First-principles data

[r2SCAN meta-GGA] Be2C3 (space group Pnnm), +1.2% uniaxial strain along [010]: lowest optical phonon at the zone centre (negative if imaginary) = 264.2 cm⁻¹, mean electronic relative permittivity = 6.872, long-wavelength refractive index (mean over directions) = 2.622
[HSE06 hybrid DFT] tetragonal MgAu2SiSe4 (space group I-42m, no. 121): lowest optical phonon at the zone centre (negative if imaginary) = -26.17 cm⁻¹
[rev-vdW-DF2] rhombohedral ZrTe2 (space group R-3m, no. 166): lowest optical phonon at the zone centre (negative if imaginary) = 96.41 cm⁻¹
[HSE06 hybrid DFT] ScAgCuSi (space group F-43m): lowest optical phonon at the zone centre (negative if imaginary) = 113.5 cm⁻¹
[GFN1-xTB (tight binding)] Sn3Ge8C (space group P3m1): lowest optical phonon at the zone centre (negative if imaginary) = -129.7 cm⁻¹
[r2SCAN meta-GGA] trigonal CV2 (space group P-3m1, no. 164): lowest optical phonon at the zone centre (negative if imaginary) = 218.6 cm⁻¹
[DFT (PBEsol)] cubic ZrRuNiZn (space group F-43m, no. 216): lowest optical phonon at the zone centre (negative if imaginary) = 176.1 cm⁻¹, electron-phonon coupling constant λ = 0.136, electrons' mean free path at 300 K = 14.28 nm
[DFT (PBEsol)] Ba4PoTe3 (space group Pm-3m): lowest optical phonon at the zone centre (negative if imaginary) = 35.94 cm⁻¹, mean electronic relative permittivity = 6.466, long-wavelength refractive index (mean over directions) = 2.543, birefringence (extraordinary less ordinary index) = 0.000